Ba2PdGa (space group R3m) | r²SCAN | imaginary part of the interband dielectric function averaged over 800–2500 nm: 29.1 | ⟨σ_abs⟩/V over the 700–1350 nm band for a small sphere in H₂O: 6.7 μm² per μm³ | ⟨σ_abs⟩/V over the 400–700 nm band for a small sphere in H₂O: 41.2 μm² per μm³
Rh6Sn4B (space group P63/mmc) | r²SCAN | imaginary part of the interband dielectric function averaged over 800–2500 nm: 33.4 | ⟨σ_abs⟩/V over the 700–1350 nm band for a small sphere in H₂O: 3.1 μm² per μm³ | ⟨σ_abs⟩/V over the 400–700 nm band for a small sphere in H₂O: 16.3 μm² per μm³